r²SCAN predicts that tetragonal Pt5SnSi in P4/mmm has a field gradient Vzz (Sn) of 3.23 ×10²¹ V/m², a field gradient's asymmetry (Sn) of 0.00 and a field gradient's asymmetry (Si) of 0.00.